Computed values

formula & symmetry & system & method & shear modulus [GPa] & Young's modulus [GPa] \\
\hline
EuCr2B6 & Immm, no. 71 & - & r2SCAN & 184 & 429 \\
NaNH2 (sodium amide) & I-4, no. 82 & - & r2SCAN & 6.7 & 17 \\
TlPO3 (thallium metaphosphate) & Pnma, no. 62 & - & r2SCAN+rVV10 & 15 & 38 \\
La2AuZn2Si & P-6m2, no. 187 & - & r2SCAN & 26 & 71 \\
Pd2Ga & Pnma, no. 62 & - & PBE & 43 & 118 \\
K3Te2Se & P-62m, no. 189 & - & r2SCAN+rVV10 & 8 & 22 \\
Hf6Hg2Se & P-62m, no. 189 & - & r2SCAN & 53 & 139 \\
D03 YMg3 & Fm-3m, no. 225 & - & r2SCAN & 30 & 72 \\
Li3AlN2 (lithium aluminum nitride) & I-42d, no. 122 & - & PBE & 93 & 214 \\
YIr5 & P6/mmm, no. 191 & - & r2SCAN & 105 & 276 \\
Mg2ZnSb2 & P3m1 & - & r2SCAN+rVV10 & 23 & 60 \\
PtCu2Zn5 & I4/mmm, no. 139 & - & r2SCAN & 34.6 & 95.9 \\
V4WGaC4 & P-6m2 & no spin & r2SCAN & 193 & 463 \\
Ni4GaAs & Pmn21, no. 31 & treated as non-magnetic & r2SCAN & 43 & 118 \\
SrHgPb & P63mc, no. 186 & - & r2SCAN & 23 & 57 \\
Ta3MoNi4Si4 & Pm, no. 6 & - & r2SCAN & 110 & 287 \\
GdScGe & I4/mmm & - & r2SCAN & 51.4 & 125 \\
BaRh2Ga2 & I4/mmm, no. 139 & - & r2SCAN & 37 & 90 \\
KMgP & P4/nmm, no. 129 & - & r2SCAN & 22 & 54 \\
Ta3Ir2Be7 & R-3m, no. 166 & - & PBE & 55.2 & 150 \\
TaAu2 & Immm, no. 71 & - & r2SCAN & 68 & 184 \\
Ar2AgBiF6 & Fm-3m, no. 225 & - & r2SCAN & 11 & 29 \\
SrMgCoIn4 & P4/mmm & - & r2SCAN & 34 & 83 \\
PbSn3Te4 & Pm-3m & - & r2SCAN & 29 & 72 \\
Li4CdN2 & Immm, no. 71 & - & r2SCAN & 22 & 57 \\
MgCu2Au5 & P4/mmm & - & r2SCAN & 22 & 64 \\
Zr5SnBi2 & C2/m, no. 12 & - & PBE & 22 & 62 \\
TiTaVB6 & R3m, no. 160 & - & PBE & 238.4 & 557 \\
Na3Ni11Co3O28 & P1 & - & r2SCAN+rVV10 & 49 & 125 \\
Sc2NiB6 & Cmmm & - & PBE & 154 & 366 \\
Nb6SnBi & Pm-3, no. 200 & - & PBEsol & 54 & 147 \\
LaPd2Sb2 & P4/nmm, no. 129 & - & r2SCAN & 24 & 66 \\